With r2SCAN, with independent particles, we obtain for OsMn3W2 in P63/mmc, #194 an extinction coefficient κ of the film at a wavelength of 193 nm of 2.71, a real part of the film's complex refractive index at 193 nm of 1.30 and a layer thickness d (OD = 3, λ = 193 nm) of 40 nm.